Computed values

Sc₂Hf₃GaSb₃ (space group #193) (element: Sb) was studied in r²SCAN+rVV10, harmonic, at constant volume, where its harmonic vibrational heat capacity at 298 K calculated with r2SCAN equals 213.3 J/(mol K).
YTiNi (space group P4/nmm) was studied in r²SCAN, harmonic, at constant volume, where its harmonic vibrational heat capacity at 298 K calculated with r2SCAN equals 70.5 J/(mol K).
Within r²SCAN, harmonic, at constant volume, Ra₂Pd₂Au (space group #64) is found to have a harmonic vibrational heat capacity at 298 K calculated with r2SCAN of 123.0 J/(mol K).
Hf₁₂TlPbGe₄C₆ (space group #174) was studied in r²SCAN, harmonic, at constant volume, where its harmonic vibrational heat capacity at 298 K calculated with r2SCAN equals 514 J/(mol K).
Ca₂PbSnSi₂O₁₀ (space group #2) was studied in r²SCAN, harmonic, at constant volume, where its harmonic vibrational heat capacity at 298 K calculated with r2SCAN equals 285 J/(mol K).
Within r²SCAN+rVV10, harmonic, at constant volume, Mg₂HgSe₃ (space group #9) (element: Hg) is found to have a harmonic vibrational heat capacity at 298 K calculated with r2SCAN of 139.8 J/(mol K).
Within r²SCAN, harmonic, at constant volume, Ca₂RuSi₂ (space group #12) is found to have a harmonic vibrational heat capacity at 298 K calculated with r2SCAN of 113.5 J/(mol K).
Within r²SCAN, harmonic, at constant volume, Ta₄SiC₂ (space group #63) (element: Ta) is found to have a harmonic vibrational heat capacity at 298 K calculated with r2SCAN of 140.0 J/(mol K).
YIn(PO₄)₂ (space group #119) was studied in r²SCAN, harmonic, at constant volume, where its harmonic vibrational heat capacity at 298 K calculated with r2SCAN equals 198 J/(mol K).
Within r²SCAN, harmonic, at constant volume, A15 Nb₃Si is found to have a harmonic vibrational heat capacity at 298 K calculated with r2SCAN of 93.6 J/(mol K).
Within r²SCAN+rVV10, harmonic, at constant volume, zinc-blende CdSe is found to have a harmonic vibrational heat capacity at 298 K calculated with r2SCAN of 48.0 J/(mol K). When CdSe (P63mc) is measured, the heat capacity is 48.8 J/(mol K) (300 K).
Within r²SCAN+rVV10, harmonic, at constant volume, RbLaCdTe₃ (space group #63) is found to have a harmonic vibrational heat capacity at 298 K calculated with r2SCAN of 147.0 J/(mol K).
Li₂O₂ (space group #187) was studied in r²SCAN, harmonic, at constant volume, where its harmonic vibrational heat capacity at 298 K calculated with r2SCAN equals 72.8 J/(mol K). When Li2O2 (P63/mmc) is measured, the heat capacity is 16.88 cal/(mol K) (298 K).
Within r²SCAN, harmonic, at constant volume, KTb₂CuTe₄ (space group #63) is found to have a harmonic vibrational heat capacity at 298 K calculated with r2SCAN of 195.2 J/(mol K).
Within r²SCAN, harmonic, at constant volume, AgCd5 (space group Cm) is found to have a harmonic vibrational heat capacity at 298 K calculated with r2SCAN of 147.6 J/(mol K).
Within r²SCAN+rVV10, harmonic, at constant volume, Pd₄SbAs (space group #36) is found to have a harmonic vibrational heat capacity at 298 K calculated with r2SCAN of 144.0 J/(mol K).
Within r²SCAN, harmonic, at constant volume, 211 MAX phase Hf₂AlC (element: Al) is found to have a harmonic vibrational heat capacity at 298 K calculated with r2SCAN of 83.6 J/(mol K).
Within r²SCAN, harmonic, at constant volume, Ag₃PO₄ (space group #164) is found to have a harmonic vibrational heat capacity at 298 K calculated with r2SCAN of 152.8 J/(mol K). Experiment gives Ag3PO4 (P-43n) a heat capacity of 37.5 cal/(mol K) (293 to 325 K).
YRu₂Si₂ (space group #139) was studied in r²SCAN, harmonic, at constant volume, where its harmonic vibrational heat capacity at 298 K calculated with r2SCAN equals 109.5 J/(mol K).
Within r²SCAN, harmonic, at constant volume, HgIn₁₄Ge₆S₂₈ (space group #2) is found to have a harmonic vibrational heat capacity at 298 K calculated with r2SCAN of 1137 J/(mol K).
Within r²SCAN, harmonic, at constant volume, HfSiOTe₃ (space group #65) is found to have a harmonic vibrational heat capacity at 298 K calculated with r2SCAN of 136.8 J/(mol K).
TiInB (space group #187) was studied in r²SCAN, harmonic, at constant volume, where its harmonic vibrational heat capacity at 298 K calculated with r2SCAN equals 58.8 J/(mol K).
BaZr(BO3)2 (space group R-3c) was studied in r²SCAN, harmonic, at constant volume, where its harmonic vibrational heat capacity at 298 K calculated with r2SCAN equals 164 J/(mol K).
Cd₃Sb₂O₈ (space group #88) was studied in r²SCAN, harmonic, at constant volume, where its harmonic vibrational heat capacity at 298 K calculated with r2SCAN equals 255 J/(mol K).
GaGe₂Sb (space group #122) was studied in r²SCAN, harmonic, at constant volume, where its harmonic vibrational heat capacity at 298 K calculated with r2SCAN equals 94.0 J/(mol K).
Sc₃AlB (space group #221) was studied in r²SCAN, harmonic, at constant volume, where its harmonic vibrational heat capacity at 298 K calculated with r2SCAN equals 109.5 J/(mol K).
Ir₂GaAl (space group #123) was studied in r²SCAN, harmonic, at constant volume, where its harmonic vibrational heat capacity at 298 K calculated with r2SCAN equals 92.4 J/(mol K).
Within r²SCAN, harmonic, at constant volume, LiCa3Ni8O16 (space group P1) is found to have a harmonic vibrational heat capacity at 298 K calculated with r2SCAN of 535 J/(mol K).
Within r²SCAN, harmonic, at constant volume, zinc-blende ZnO is found to have a harmonic vibrational heat capacity at 298 K calculated with r2SCAN of 39.8 J/(mol K). In the lab, ZnO (zincite, P63mc) shows a heat capacity of 40.25 J/(mol K) (298 K).
Ag2MgSiTe4 (space group I-42m) was studied in r²SCAN, harmonic, at constant volume, where its harmonic vibrational heat capacity at 298 K calculated with r2SCAN equals 189.6 J/(mol K).
double perovskite Ba₂InSbO₆ was studied in r²SCAN, harmonic, at constant volume, where its harmonic vibrational heat capacity at 298 K calculated with r2SCAN equals 206 J/(mol K).
Ti5Si4 (space group Pnma) was studied in r²SCAN, harmonic, at constant volume, where its harmonic vibrational heat capacity at 298 K calculated with r2SCAN equals 190.8 J/(mol K).